Q: What does r2SCAN+rVV10 give for Ga<sub>3</sub>InMg<sub>4</sub>Sb<sub>4</sub>Se<sub>4</sub> in P3m1?
A: The unit-cell volume (16 atoms) is 452.2 Å³.

Task: estimate the r2SCAN result for Al<sub>5</sub>CoMn<sub>4</sub> in P4/mmm.
Answer: unit-cell volume 129.8 Å³ and number of atoms in the cell 10

Task: estimate the HSE06 result for Ru<sub>2</sub>Si in Fm-3m.
Answer: unit-cell volume 171.4 Å³ and number of atoms in the cell 12

Task: estimate the r2SCAN result for GdIn<sub>2</sub>O<sub>4</sub> in P-3m1.
Answer: unit-cell volume 1151 Å³, number of formula units Z 11 and volume per atom 14.95 Å³

Task: estimate the r2SCAN result for Li2Si4O9 in C2/c.
Answer: unit-cell volume 735.6 Å³, number of formula units Z 4 and volume per atom 12.26 Å³

Task: estimate the HSE06 result for Ac<sub>2</sub>Te<sub>6</sub>Tl<sub>3</sub>Y in C2/m.
Answer: unit-cell volume (24 atoms) 930.7 Å³

Q: What does PBE give for B2 HfRu in Pm-3m?
A: The unit-cell volume (Z = 1) is 34.18 Å³ and the volume per atom is 17.09 Å³.

Q: What does r2SCAN give for Hf6AuAl2 in P-62m?
A: The unit-cell volume (9 atoms) is 183.3 Å³.

Task: estimate the GFN1-xTB (tight binding) result for bcc Ag.
Answer: unit-cell volume 38.07 Å³ and number of atoms in the cell 2

Task: estimate the SevenNet-l3i5 (machine-learned potential) result for Cr2Ir3 in I4/mmm.
Answer: unit-cell volume (Z = 2) 134.8 Å³ and volume per atom 13.48 Å³

Q: What does PBEsol give for AuCs<sub>3</sub>Ge<sub>4</sub> in Pmmn?
A: The unit-cell volume is 562.2 Å³ and the number of formula units Z is 2.

Task: estimate the GFN1-xTB (tight binding) result for AsIn<sub>2</sub>P in P-4m2.
Answer: unit-cell volume 109.0 Å³ and number of formula units Z 1

Q: What does r2SCAN give for Ga<sub>2</sub>NbZr<sub>2</sub> in P4/mbm?
A: The unit-cell volume is 189.2 Å³ and the number of formula units Z is 2.

Task: estimate the PET-OMAD-S (machine-learned potential) result for L12 Pt<sub>3</sub>Ti in Pm-3m.
Answer: unit-cell volume (Z = 1) 59.20 Å³

Task: estimate the PBEsol result for CoRu<sub>2</sub>Sn in P4<sub>2</sub>/mmc.
Answer: unit-cell volume (16 atoms) 227.7 Å³

Q: What does PET-OMAD-S (machine-learned potential) give for HfWO4 in P21?
A: The unit-cell volume is 129.0 Å³, the number of atoms in the cell is 12 and the volume per atom is 10.75 Å³.